Simulation summary

half-Heusler FeTiTe / DFT (r2SCAN) / ρ_calc 7.70 g/cc / E_hull (compound itself excluded from the hull) 150 meV/atom / cohesive energy per atom 4.28 eV/atom
ZrBeZn (P63mc) / DFT (r2SCAN) / ρ_calc 5.98 g/cc / cohesive energy per atom 3.92 eV/atom / DOS at EF 0.243 per eV per atom
Ba3Fe2TeO9 (P-3m1) / r2SCAN+U / ρ_calc 6.60 g/cc
KFe2AsO5 (R3) / DFT (r2SCAN) / ρ_calc 3.96 g/cc / E_hull (compound itself excluded from the hull) 82 meV/atom / cohesive energy per atom 4.63 eV/atom
K3SrGaSn3 (Cc) / DFT (r2SCAN) / ρ_calc 3.65 g/cc / cohesive energy per atom 2.50 eV/atom
Sn3O4 (C2/c) / DFT (r2SCAN) / ρ_calc 5.63 g/cc / cohesive energy per atom 4.60 eV/atom
RbMn2(PO4)2 (P-1) / DFT (r2SCAN) / ρ_calc 3.53 g/cc / cohesive energy per atom 5.12 eV/atom
ZrIrP (Pnma) / DFT (r2SCAN) / ρ_calc 11.32 g/cc / cohesive energy per atom 6.66 eV/atom / DOS at EF 0.13 per eV per atom
Ba3AsN (P63/m) / r2SCAN+rVV10 / ρ_calc 5.53 g/cc / E_hull (compound itself excluded from the hull) -64 meV/atom / cohesive energy per atom 3.98 eV/atom
LuHf2TaO8 (P1) / DFT (r2SCAN) / ρ_calc 10.06 g/cc / E_hull (compound itself excluded from the hull) 37 meV/atom / cohesive energy per atom 7.60 eV/atom
rock-salt TiN (Fm-3m), +3.6% uniaxial strain along [001] / DFT (PBEsol) / ρ_calc 5.398 g/cc / average nearest-neighbor distance 2.091 Å / minimum distance from Ti to its nearest neighbors 2.091 Å / longest Ti–X distance (X = first-shell neighbor) 2.178 Å / mean lateral strain ε_lat -0.544 %; vs observed: unstrained TiN (Fm-3m): density = 5.43 g/cm³ (theoretical (fully dense) value)
Cs2Ag2F9 (I4/m) / DFT (r2SCAN) / ρ_calc 3.86 g/cc / cohesive energy per atom 2.89 eV/atom
InBr3 (C2/m) / r2SCAN+rVV10 / ρ_calc 4.76 g/cc / E_hull (compound itself excluded from the hull) -202 meV/atom / cohesive energy per atom 2.78 eV/atom; vs observed: density = 4.74 g/cm³ (298 K), cohesive energy = 2.59 eV per atom (heats of formation)
GaSi2Se (P-3m1) / r2SCAN+rVV10 / ρ_calc 3.80 g/cc / E_hull (compound itself excluded from the hull) 4 meV/atom / cohesive energy per atom 4.18 eV/atom
CuNiGaO4 (Imma) / DFT (r2SCAN) / ρ_calc 6.10 g/cc / E_hull (compound itself excluded from the hull) 40 meV/atom / cohesive energy per atom 4.57 eV/atom / DOS at EF 0.25 per eV per atom
KSi4(SeH)3Se7 (P-1) / r2SCAN+rVV10 / ρ_calc 3.44 g/cc / E_hull (compound itself excluded from the hull) 21 meV/atom
Ni4Al3Si5 (P-43m) / DFT (r2SCAN) / ρ_calc 4.68 g/cc / E_hull (compound itself excluded from the hull) -8 meV/atom / cohesive energy per atom 4.91 eV/atom / DOS at EF 0.30 per eV per atom
ZrFe2Si2 (I4/mmm), no spin / DFT (r2SCAN) / ρ_calc 6.34 g/cc / cohesive energy per atom 5.35 eV/atom / DOS at EF 0.517 per eV per atom
EuNi4B (P6/mmm) / DFT (r2SCAN) / ρ_calc 8.79 g/cc / E_hull (compound itself excluded from the hull) -12 meV/atom / cohesive energy per atom 4.79 eV/atom / DOS at EF 0.97 per eV per atom
MoAl9 (P63/m) / DFT (r2SCAN) / ρ_calc 3.24 g/cc / E_hull (compound itself excluded from the hull) 221 meV/atom / cohesive energy per atom 3.73 eV/atom / DOS at EF 0.43 per eV per atom
RbAu4Sn5 (P-6m2) / DFT (r2SCAN) / ρ_calc 9.08 g/cc / cohesive energy per atom 3.25 eV/atom / DOS at EF 0.324 per eV per atom
SrMgBi2 (I4/mmm) / r2SCAN+rVV10 / ρ_calc 6.98 g/cc / E_hull (compound itself excluded from the hull) 12 meV/atom / cohesive energy per atom 2.94 eV/atom / DOS at EF 0.20 per eV per atom
Ru2FeGa (P4/mmm) / DFT (r2SCAN) / ρ_calc 10.34 g/cc / cohesive energy per atom 5.22 eV/atom / DOS at EF 0.772 per eV per atom
Cs3Pt2AuGe2 (Cmcm) / r2SCAN+rVV10 / ρ_calc 6.62 g/cc / cohesive energy per atom 3.67 eV/atom / DOS at EF 0.20 per eV per atom